Computed values

Formula	Space group	System	Theory	Remark	Single-grain lattice thermal conductivity κl (a axis, 100 nm grain) [W m-1 K-1]	Grain-interior phonon thermal conductivity parallel to b at 100 nm grain size [W m-1 K-1]	Lattice contribution to the thermal conductivity along c within one grain of size 100 nm [W m-1 K-1]
bismuth metasilicate (Bi2SiO5)	No. 15	300 K	r2SCAN	-	1.1	1.1	1.2
BaSr2CoO5	I4/mcm	at 300 K	r2SCAN+U	-	1.7	1.7	1.8
calcium bismuthide (Ca3Bi2)	No. 164	300 K	r2SCAN+rVV10	-	1.2	1.2	1.6
FeRb3S3	No. 64	300 K	r2SCAN+rVV10	-	0.52	0.47	0.58
Cu2Ga2Te3S	C2	at 300 K	r2SCAN+rVV10	-	3.6	3.9	3.8
NbO2	P-1	at 300 K	r2SCAN	metallic, and in good metals electrons carry most of the heat; the lattice part leaves out scattering by electrons, so may be too high	5.1	5.5	5.8
copper hydroxide fluoride (Cu(OH)F)	No. 14	300 K	r2SCAN+rVV10	-	4.1	5.6	6.6
Ba2Cd2Sb3	No. 12	300 K	r2SCAN+rVV10	-	0.81	1.2	0.91
La2Pt2O5	P42/m	at 600 K	r2SCAN	-	2.4	2.4	4.4
O6ScTeY	No. 163	600 K	r2SCAN	-	3.8	3.8	3.1
Sc2Se2S	C2/m	at 300 K	r2SCAN	-	3.0	3.1	2.5
α-PbO2-type GeO2	Pbcn	at 600 K	r2SCAN	-	9.0	7.8	10
CuMgO2	No. 141	300 K	r2SCAN	-	13	13	3.5
AuNa5O4	No. 12	300 K	r2SCAN	-	5.2	4.1	5.4
Cu2HgS4Sn	No. 31	300 K	r2SCAN	-	1.4	0.93	1.1
Na4FePtO6	C2	at 300 K	r2SCAN+U	-	4.5	4.1	2.9
CsSmCdSe3	Cmcm	at 300 K	r2SCAN+rVV10	-	1.5	0.45	1.0
SbSrZn	No. 12	600 K	r2SCAN+rVV10	-	1.2	0.97	0.66
InCrO3	R-3	at 300 K	r2SCAN+U	-	7.2	7.2	7.0
Ca3BiN	P63/mmc	at 600 K	r2SCAN+rVV10	-	1.1	1.1	5.1
brownmillerite-type dicalcium ferrite	-	600 K	r2SCAN+U	-	1.9	2.1	2.0